Sc4FeZn (C2/c)
functional: r²SCAN
states at the Fermi level per eV per atom of its element (Sc 3d): 0.71
states at the Fermi level per eV per atom of its element (Fe 3d): 0.57
states at the Fermi level per eV per atom of its element (Zn 3d): 0.012

Ir3PtSc2Si4 (P-4m2)
functional: r²SCAN
states at the Fermi level per eV per atom of its element (Sc 3d): 0.59
states at the Fermi level per eV per atom of its element (Ir 5d): 0.25
states at the Fermi level per eV per atom of its element (Pt 5d): 0.11
states at the Fermi level per eV per atom of its element (Si 3p): 0.21